Computed values

According to r2SCAN, Sr2Mg7 [R-3m] has a mean energy of a set of vacancies of 0.98 eV. According to r2SCAN, Cu8Si [Cmcm, orthorhombic] has a mean energy of a set of vacancies of 0.83 eV. At the r2SCAN level, Co3Si2 [P-3m1] shows a mean energy of a set of vacancies of 2.06 eV. According to r2SCAN, Nb4CrSi3 [I4/mcm, tetragonal] has a mean energy of a set of vacancies of 2.31 eV. According to r2SCAN, Mn3Ge2 [R-3m, rhombohedral] has a mean energy of a set of vacancies of 1.50 eV. At the r2SCAN level, Sc6Ni16Si7 [Fm-3m] shows a mean energy of a set of vacancies of 1.73 eV. According to r2SCAN, UNiIr2 [P4/mmm, tetragonal] has a mean energy of a set of vacancies of 1.53 eV. At the PBEsol level, TmLu3Al8 [R3m, rhombohedral] shows a mean energy of a set of vacancies of 1.78 eV. According to r2SCAN, tetragonal Nb4N3 has a mean energy of a set of vacancies of 0.90 eV. At the r2SCAN level, Ca13Al14 [C2/m, monoclinic] shows a mean energy of a set of vacancies of 0.73 eV. According to r2SCAN, Ti3Ni12Ga [P-6m2] has a mean energy of a set of vacancies of 1.89 eV. According to r2SCAN, Ca2LaIr [Pnma, orthorhombic] has a mean energy of a set of vacancies of 1.44 eV. At the r2SCAN level, VNi4Ge [C2/m] shows a mean energy of a set of vacancies of 1.15 eV.